{"compound": "Gd2Mn2O7", "space_group": "Fd-3m", "method": "PBE+U", "unit cell volume (Z = 8) [Å³]": 1040, "volume per atom [Å³]": 11.82}